First-principles data

AgRhS₂ (space group R3m) (reaction: release_S) was studied in the RPA on a reaction (on r²SCAN's orbitals), where its RPA reaction energy for release of solid S equals 0.19 eV per S atom.